DFT results

Crystal  Symmetry  Theory  Remark  Magnetization M [μB/atom]
alpha-magnesium sulphate  -  DFT (PBE)  -  0.0
rhombohedral ZnSb2Br2  #166  rev-vdW-DF2  -  0.0
tetragonal CsRhAuAs (cesium rhodium gold arsenide)  #129  r2SCAN meta-GGA  -  0.0
hexagonal vanadium(II) oxide  #194  r2SCAN meta-GGA  -  1.5
LiCoO2  P-3m1  r²SCAN+U  -  0.0
cubic potassium iodide  #225  r²SCAN+rVV10  -  0.0
monoclinic strontium hexahydroxocuprate(II)  #14  r²SCAN+rVV10  the magnetic order is undecided  0.1
Cs6HgC48  P6/mmm  r2SCAN meta-GGA  -  0.0
trigonal PbZnTe2 (lead zinc telluride)  #156  r2SCAN meta-GGA  -  0.0
rhombohedral arsenic(III) fluoride  #160  rev-vdW-DF2  -  0.0
CuRhTeSe3  Pc  r2SCAN meta-GGA  -  0.0
Ca2SbSeI5  C2/m  r²SCAN+rVV10  -  0.0
LiSiP  Cmcm  LAK  -  0.0
orthorhombic K3Cu8Te10 (potassium copper telluride)  #71  r2SCAN meta-GGA  -  0.0
monoclinic calcium metaborate  #15  DFT (PBE)  -  0.0
cubic Cs2TlBiF6 (cesium thallium bismuth fluoride)  #225  HSE06 hybrid DFT  -  0.0
cubic Rb2TlYF6 (rubidium thallium yttrium fluoride)  #225  r²SCAN0  -  0.0
orthorhombic K2BeP2 (potassium beryllium phosphide)  #36  r²SCAN+rVV10  -  0.0
LiAlSi4O10  P2/c  r2SCAN meta-GGA  -  0.0
Ca3B2N4  Cmce  r2SCAN meta-GGA  -  0.0
trigonal FeHfCl6 (iron hafnium chloride)  #163  r²SCAN+U+rVV10  the magnetic order is undecided  0.0
tetragonal Rb2RhH5 (rubidium rhodium hydride)  #123  r2SCAN meta-GGA  -  0.0
cubic Fe6Al2C (iron aluminum carbide)  #225  r2SCAN meta-GGA  -  0.0
orthorhombic NH4Cl3  #62  optB86b-vdW  -  0.0
rhombohedral Na3Ag2Te2I  #166  r²SCAN+rVV10  -  0.0
tetragonal NaNiCuP2 (sodium nickel copper phosphide)  #119  r2SCAN meta-GGA  -  0.0
orthorhombic SrMnSb2 (strontium manganese antimonide)  #62  r²SCAN+rVV10  -  0.0
tetragonal KBeP (potassium beryllium phosphide)  #129  r²SCAN+rVV10  -  0.0
trigonal MnCuAs2 (manganese copper arsenide)  #164  r2SCAN meta-GGA  -  0.0
orthorhombic Ti2Nb2CuZn intermetallic  #51  r2SCAN meta-GGA  -  0.0
CaY2As2  P4/mbm  DFT (PBE)  -  0.0
Nb4C2PS2  R3m  r²SCAN+rVV10  -  0.0